First-principles data

Y2Cu7Zn3 in P2/m, No. 10
functional: r2SCAN
nearest-neighbour Cu–Cu distance: 2.50 angstrom
dNN(Cu–Zn): 2.50 angstrom
dNN(Y–Cu): 2.87 angstrom

Tl2CeDySe4 in P2/m, No. 10
functional: r²SCAN+rVV10
remark: 4f levels left out
distance to the convex hull: 5 meV/atom
density: 7.18 g/cm3
M_tot (excl. Dy 4f): 0.00 μB per formula unit

MgZn5Se6 in R3, No. 146, on the lattice of MgCd5Se6
functional: PBEsol
theoretical smallest direct gap: 0.735 eV

BaGeSi3O9 in P-6c2, No. 188, native oxygen interstitial (O_i)
functional: r²SCAN with HSE06 band edges
remark: further charges may be stable
(0/-1) CTL above the VBM: 2.53 eV
(0/-1) CTL below the CBM: 3.47 eV
(-1/-2) CTL above the VBM: 2.79 eV
(-1/-2) CTL below the CBM: 3.21 eV